Calculated properties

DFT-r2SCAN gives tetragonal barium yttrium fluoride (Ba₃Y₂F₁₂) (P4/mbm) a one-dimensional r.m.s. amplitude of vibration of barium atoms at 0 K of 0.039 Å, a one-dimensional r.m.s. amplitude of vibration of yttrium atoms at 0 K of 0.039 Å and a one-dimensional r.m.s. amplitude of vibration of fluorine atoms at 0 K of 0.067 Å.

DFT-r2SCAN predicts that Ag3In on AlN(10-10) has an interface energy per unit area of 1.84 J/m².

r2SCAN+rVV10 predicts that non-crystalline 49.3La₂O₃·50.7BaO (remark: a learned potential made the glass) has a mean Z*_Ba of 2.66 e, a mean Z*_La of 3.90 e and a mean Z*_O of -2.61 e.

DFT-r2SCAN predicts that trigonal nickel manganese selenide (NiMnSe₂) (P3̄m1) has a phonon cutoff frequency of 232 cm^-1, a zone-center wavenumber νLO of the highest longitudinal mode of 232 cm^-1, a mean phonon frequency of 144 cm^-1, a first-moment Debye temperature of 277 K, a width of the widest forbidden frequency range between phonon bands of 0 cm^-1 and a zero-point vibrational energy of 26.8 meV atom⁻¹.

DFT-r2SCAN gives orthorhombic Mg-Cu-In compound MgCuIn (Pnma) a reflectance dip wavelength of 500 nm and a reflectivity at the bottom of the spectral dip of 46 %.

DFT-r2SCAN predicts that orthorhombic Y₃SiN (Cmcm) has a Bader volume averaged over Y sites of 17.4 Å³, a Bader volume averaged over Si sites of 34.7 Å³ and a Bader volume averaged over N sites of 16.7 Å³.

DFT-r2SCAN predicts that trigonal copper zinc gallium fluoride (CuZnGaF₆) (P3̄1c) has a number of electrons in occupied 4p states per Ga atom of 0.6, a mean energy of the filled gallium 4p states measured from the Fermi level of -8.54 eV, a number of electrons in occupied 2p states per F atom of 5.6 and a mean energy of the filled fluorine 2p states measured from the Fermi level of -7.24 eV.

DFT-r2SCAN predicts that the (100) surface plane of tetragonal Mg₃BN₃ (magnesium boron nitride) (P4/mmm) (terminated by half a layer of Mg₂N over MgBN₂, from the bulk band edges) has a conduction band minimum below the vacuum level of 2.3 eV.

DFT-r2SCAN predicts that PaNpO4 (R-3m) has an average electron effective mass of 3.30 m₀.

PET-OMat-S (machine-learned potential) gives Ag2CdGeS4 (I-42m) (+1% uniaxial strain along [100]) a wavenumber of the lowest-lying optical phonon at the Brillouin zone centre (negative if imaginary) of 37.29 cm^-1.

r2SCAN+rVV10 predicts that non-crystalline Ge₁₇Sb₂₇Se₅₆ (remark: a learned potential made the glass; its conductivities tend to be high) has a k_min(300 K) in the Cahill-Pohl model of 0.28 W/(m K), a high-temperature limit of the Cahill-Pohl minimum thermal conductivity of 0.29 W/(m K), a P-wave velocity VP of 2.37 km/s and a shear-wave velocity VS of 1.30 km/s.

DFT-r2SCAN gives LaBC (P212121) an avg. Bader charge (La) of 1.55 e, an avg. Bader charge (B) of 0.88 e and an avg. Bader charge (C) of -2.43 e.